Formula; Symmetry; Theory; Result
C₁₂H₁₆N₂NiO₈; No. 2; r2SCAN+rVV10; "m_e* (17° from c*) 6.7 m₀; electron effective mass at 20° from the a axis 18 m₀; electron effective mass at 13° from the b axis 28 m₀"
C₃H₁₀Cl₂N₂O₄; No. 2; r2SCAN+rVV10; "electron effective mass at 7° from the b axis 2.0 m₀; m_e* (6° from c*) 2.9 m₀; electron effective mass at 5° from the a axis 4.5 m₀"
K3Ca2NpSe6; C2/m; r2SCAN+rVV10; "electron m* (∥ a) 1.4 m₀; electron effective mass along the b axis 17 m₀"
K₄Cu₃(HAsO₄)₂(AsO₄)₂; No. 14; r2SCAN; effective electron mass at 2° to the c direction 28 m₀
Cs2Se; Pnma; r2SCAN+rVV10; "effective mass of electrons along the crystallographic c axis 0.30 m₀; electron effective mass along the b axis 0.30 m₀; electron m* (∥ a) 0.33 m₀"
(C₆H₈N₂)(C₆Br₂F₄); No. 2; r2SCAN+rVV10; "electron effective mass at 15° from the a axis 1.7 m₀; effective electron mass at 16° to the b* axis 2.5 m₀"
Cs₂TlInI₄; No. 10; r2SCAN+rVV10; "electron effective mass along the b axis 0.37 m₀; electron m* (∥ a) 0.38 m₀; effective electron mass along c* 1.1 m₀"
BaFe(AsO4)2; C2/m; r2SCAN+U; "electron effective mass along the b axis 11 m₀; electron effective mass at 16° from the a axis 12 m₀; m_e* (16° from c*) 40 m₀"
Cs₃ZnCl₅; No. 140; r2SCAN+rVV10; "ab-plane effective electron mass 0.48 m₀; effective mass of electrons along the crystallographic c axis 0.43 m₀"
Pr₂SiO₄(CO₃); No. 2; r2SCAN; "effective mass of electrons at an angle of 7° to [101] 1.8 m₀; effective mass of electrons at an angle of 16° to [11−1] 3.4 m₀; effective electron mass at 17° to the b* axis 9.6 m₀"
TlCaYCl₆; No. 163; r2SCAN+rVV10; "ab-plane effective electron mass 2.2 m₀; effective mass of electrons along the crystallographic c axis 1.4 m₀"
C6H8N4O2; P21/c; r2SCAN+rVV10; "m_e* at 22° from the (100) plane normal 2.1 m₀; effective mass of electrons at an angle of 4° to [10−1] 3.6 m₀; electron effective mass along the b axis 45 m₀"